orthorhombic InOBr (Pmmn) / HSE06+D3 / theoretical energy band gap: 3.41 eV